Calculated properties

[LDA] CsCl-type CaPd: mean coefficient of linear thermal expansion at T = 300 K = 17.02 ×10⁻⁶ K⁻¹, thermodynamic Grüneisen parameter γ_th at 300 K = 1.809, heat capacity at 300 K under constant pressure = 49.84 J/(mol K), standard entropy at 298.15 K = 82.32 J/(mol K)
[PBEsol] ordered K2Te0.5Se0.5 (P4/mmm, No. 123): mean coefficient of linear thermal expansion at T = 300 K = 28.21 ×10⁻⁶ K⁻¹, thermodynamic Grüneisen parameter γ_th at 300 K = 1.321, heat capacity at 300 K under constant pressure = 75.90 J/(mol K), standard entropy at 298.15 K = 139.23 J/(mol K)